Computed values

Crystal & Symmetry & System & Functional & Remark & Result & lab value \\
\hline
SrCa2P2 & P-3m1 & - & mBEEF & - & cell volume per atom 29.1 Å³/atom & - \\
InCsP$_2$Se$_7$ & C2 & - & r²SCAN+rVV10 shifted to the HSE06 gap & - & theoretical absorption threshold measured from the band-gap energy 0.26 eV; threshold energy for direct absorption of 10 per micrometer 2.84 eV; optical absorption coefficient for vertical transitions at a wavelength of 589 nm 0.00 per μm; ideal solar conversion efficiency of a 0.5 micron thick PV cell without phonon-assisted absorption 13.6 % & - \\
YCo4Au3O12 & Im-3 & - & r²SCAN+U & - & (V$_{xx}$ − V$_{yy}$)/V$_{zz}$ at the O site 0.19; O quadrupolar coupling magnitude 8.20 MHz; highest zero-field quadrupole resonance frequency of the O nuclei 2.44 MHz & - \\
CuAu-ordered InCuS$_2$ & - & - & PBEsol & - & elastic stiffness coefficient c$_{44}$ 35.62 GPa; VRH Poisson's ratio 0.345; polycrystalline longitudinal sound velocity 4.801 km/s; shear sound speed (polycrystalline) 2.334 km/s; Debye temperature from elastic constants 284.0 K & InCuS2 (I-42d): Debye temperature 273 K (T -> 0 K) \\
Pt$_3$Mo & Pm-3m & +0.75% (001) biaxial strain & AM05 & - & N(E) within ~0.2 eV of E$_F$ 1.246 states/eV per atom; ⟨v$_F$⟩ 2.906 10⁵ m/s; spin polarization ratio near the Fermi energy 8.15 %; maximum site-projected spin moment 1.104 μB; strain energy per atom 1.623 meV atom⁻¹; average in-plane stress (σ$_{xx}$ + σ$_{yy}$)/2 (tensile > 0) 2.478 GPa & - \\
paranatrolite (Na$_2$Al$_2$Si$_3$O$_{10}$·3H$_2$O) & - & - & r2SCAN & - & E$_f$ -2.30 eV per atom & - \\
Co3RuGa4 & Pmmm & - & r2SCAN & - & ω$_p$ 3.84 eV; v$_F$,rms 5.21 ×10⁵ m/s; figure of merit ρ$_{0λ}$ 18.4 ×10⁻¹⁶ Ω m²; minimum plasma frequency 3.22 eV; largest principal plasma frequency 4.41 eV; electrical resistivity times electron mean free path (ρ·λ) for transport along the best axis 14.7 ×10⁻¹⁶ Ω m² & - \\
NpLaSrO$_6$ & P-31c & - & r2SCAN & - & theoretical min. direct gap (incl. SOC) 1.09 eV & - \\
Ba2LaMoO6 & C2/m & - & r²SCAN+U shifted to the HSE06 gap & - & theoretical absorption threshold measured from the band-gap energy 1.70 eV; threshold energy for direct absorption of 10 per micrometer 3.13 eV; optical absorption coefficient for vertical transitions at a wavelength of 589 nm 0.61 per μm; ideal solar conversion efficiency of a 0.5 micron thick PV cell without phonon-assisted absorption 12.2 % & - \\
TlGeSbBr6 & P312 & - & PET-OMAD-S (machine-learned potential) & - & bulk modulus B 16 GPa & - \\
monoclinic Au2TeS & Cm, no. 8 & 600 K & r²SCAN+rVV10 & - & median mean free path of heat-carrying phonons 12 nm; median group velocity of heat-carrying phonons 1.3 km/s; median lifetime of heat-carrying phonons 9.4 ps & - \\
Al$_9$Rh$_2$Y$_3$ & Immm & - & r2SCAN & - & N_4d(E$_F$) of Y in states/(eV·Y atom) 0.42; N_4d(E$_F$) of Rh in states/(eV·Rh atom) 0.40; N_3p(E$_F$) of Al in states/(eV·Al atom) 0.17 & - \\
Al$_2$Co$_4$La$_3$ & C2/m & - & r²SCAN with spin–orbit coupling & - & spin magnetisation 0.34 T & - \\
Sn$_4$Zn$_3$AuBa$_2$ & P-4m2 & - & r2SCAN & - & unscreened free-electron (Drude) plasma energy 4.00 eV; lowest principal unscreened plasma frequency 3.14 eV; ħω of the lowest plasmon 11.18 eV; absorptance averaged over the solar spectrum in the opaque limit 40 %; T$_{vis}$ of a 10 nm film 22 %; width of the energy range where the principal components of Re ε differ in sign 0.05 eV & - \\
AgTeS & P1 & - & r²SCAN+rVV10 & - & average Bader charge of Ag 0.33 e; average Bader charge of Te 0.36 e; average Bader charge of S -0.69 e & - \\
Cu(111) (Fm-3m) on RbErS$_2$(0001) (R-3m) & - & - & r²SCAN+rVV10 & this method failed a lab check: work of separation & W$_{sep}$ 0.37 J/m² & - \\